{"compound": "B1 YN", "method": "HSEsol", "formation energy from the elements [eV per atom]": -1.9, "expt.": "formation enthalpy = -299.2 kJ/mol (cubic, 298 K)"}
{"compound": "NaBa4Al2B8O18Cl3", "space_group": "#102", "method": "r2SCAN", "formation energy from the elements [eV per atom]": -2.9}
{"compound": "BaSrSeTe", "space_group": "#160", "method": "WC", "formation energy from the elements [eV per atom]": -2.0}
{"compound": "Mo5NiP2", "space_group": "C2", "method": "r2SCAN+rVV10", "formation energy from the elements [eV per atom]": -0.4}
{"compound": "Sr6PS4", "space_group": "Cmcm", "method": "r2SCAN+rVV10", "formation energy from the elements [eV per atom]": -2.1}
{"compound": "Pb3AtBr5", "space_group": "#12", "method": "r2SCAN+rVV10", "formation energy from the elements [eV per atom]": -0.9}
{"compound": "Cs2BaCu2F7", "space_group": "#139", "method": "r2SCAN+U", "formation energy from the elements [eV per atom]": -2.7}
{"compound": "K3NaSn3Se8", "space_group": "#125", "method": "HSE06, corrected for spin-orbit coupling", "formation energy from the elements [eV per atom]": -0.9}
{"compound": "In5I4Cl", "space_group": "I4", "method": "r2SCAN+rVV10", "formation energy from the elements [eV per atom]": -0.6}
{"compound": "K2Si2O5", "space_group": "#9", "method": "PET-MAD (a learned potential that was trained on r2SCAN), at its own relaxed structure and not DFT's", "formation energy from the elements [eV per atom]": -2.7, "expt.": "formation enthalpy = -2508.7 kJ/mol (monoclinic, 298 K)"}
{"compound": "CsK2PuCl6", "space_group": "#146", "method": "r2SCAN+rVV10", "formation energy from the elements [eV per atom]": -2.4}
{"compound": "1T-GeI2", "method": "PBE", "formation energy from the elements [eV per atom]": -0.3, "expt.": "formation enthalpy = -92 kJ/mol (298 K)"}
{"compound": "Ag2MgGeS2Te2", "space_group": "#42", "method": "HSE06", "formation energy from the elements [eV per atom]": -0.5}
{"compound": "Mg2CdTeSe2", "space_group": "#9", "method": "r2SCAN", "formation energy from the elements [eV per atom]": -1.1}
{"compound": "YRuIrSi2", "space_group": "#119", "method": "r2SCAN+SOC", "formation energy from the elements [eV per atom]": -1.1}
{"compound": "Li2Ga2SeS3", "space_group": "C2", "method": "AM05", "remark": "doubtful: it includes the strain energy of another functional's geometry", "formation energy from the elements [eV per atom]": -1.0}